Computed values

At the r2SCAN level, LaMgIr (Pnma, No. 62) shows a cell volume V (12 atoms) of 268.8 Å³.
At the LDA level, Ca2PtAu (Fm-3m) shows a cell volume V of 327.3 Å³ and a number of formula units Z of 4.